| Formula | Symmetry | Theory | Remark | Result |
|---|---|---|---|---|
| ZnNiCoZr | F$\bar{4}$3m, no. 216 | r2SCAN+rVV10 | - | conventional cell volume (Z = 4) 215.7 Å³ |
| barium molybdate | Cmcm, no. 63 | PET-OMat-S (machine-learned potential) | - | unit-cell volume (Z = 4) 479.4 Å³; volume per atom 19.97 Å³ |
| Cd$_2$PtRhH$_2$ | P4/mmm, no. 123 | r²SCAN | - | volume of the unit cell 74.82 Å³; number of formula units Z 1; volume per atom 12.47 Å³ |
| TiHfSr$_2$O$_6$ | Amm2, no. 38 | GGA-PBEsol | - | conventional cell volume 258.8 Å³; number of formula units Z 2 |
| Sr$_4$SeS$_3$ | Pm$\bar{3}$m, no. 221 | revTPSS | - | cell volume 227.7 Å³; number of formula units Z 1 |
| TaTiSi$_4$ | Amm2, no. 38 | GGA-PBE | - | volume of the unit cell 176.1 Å³; number of formula units Z 2; volume per atom 14.67 Å³ |
| dimolybdenum carbide | P$\bar{3}$m1, no. 164 | SevenNet-l3i5 (machine-learned potential) | - | unit cell volume (Z = 1) 38.19 Å³ |
| NbPbS$_3$ | Pc, no. 7 | r²SCAN | - | volume of the unit cell (Z = 4) 474.6 Å³ |
| Al$_5$BP$_6$ | P3m1, no. 156 | GGA-PBEsol | - | volume of the unit cell (Z = 1) 228.2 Å³ |
| GaIn$_2$Ca | I4/mmm, no. 139 | r²SCAN | - | unit-cell volume 386.2 Å³; number of formula units Z 4 |
| scandium nitride | P$\bar{6}$m2, no. 187 | LAK | - | cell volume V (2 atoms) 24.01 Å³; volume per atom 12.01 Å³ |
| Ti$_6$Zr$_2$HfCN$_2$ | Cm, no. 8 | HSE | - | unit-cell volume (24 atoms) 363.8 Å³ |
| ZnMnCr4S8 | F-43m | r²SCAN | - | cell volume V (56 atoms) 1014 Å³ |
| PbSi$_2$CGe$_2$ | Cm, no. 8 | r²SCAN | - | unit-cell volume 244.6 Å³; number of atoms in the cell 12; volume per atom 20.38 Å³ |
| Mo$_3$W$_4$V$_2$ | I4/mmm, no. 139 | r²SCAN | - | cell volume V (18 atoms) 273.8 Å³; volume per atom 15.21 Å³ |
| SnLaZn | I4/mmm, no. 139 | DFT-LDA | - | unit cell volume (Z = 4) 296.6 Å³ |
| RhCs$_2$Br$_5$ | P4/mmm, no. 123 | PET-OMat-S (machine-learned potential) | - | cell volume V (Z = 1) 320.0 Å³ |
| Bi$_4$YS$_7$ | Cm, no. 8 | r2SCAN+rVV10 | - | unit cell volume 614.9 Å³; number of atoms in the cell 24 |
| Zn$_5$RuSc | P4/mmm, no. 123 | vdW-DF2 | - | volume of the conventional unit cell (Z = 1) 127.9 Å³; volume per atom 18.27 Å³ |
| Co2PdPt | P-6m2 | r²SCAN | - | cell volume 52.92 Å³; number of formula units Z 1 |
| silver aluminum sulfide | P3m1, no. 156 | WC | - | cell volume 72.30 Å³; number of atoms in the cell 4; volume per atom 18.08 Å³ |
| Cu$_3$InO$_2$ | P2, no. 3 | MACE-MPA-0+D3(BJ) (machine-learned potential) | doubtful: it relaxed to a cell whose proportions differ from the given one's by over 8% | conventional cell volume (12 atoms) 176.3 Å³ |
| NbTa$_3$O$_{10}$ | Cm, no. 8 | GGA-PBEsol | - | cell volume (28 atoms) 386.4 Å³ |
| ZnBa$_2$O$_3$ | C2/c, no. 15 | r²SCAN | - | cell volume V 835.7 Å³; number of formula units Z 8 |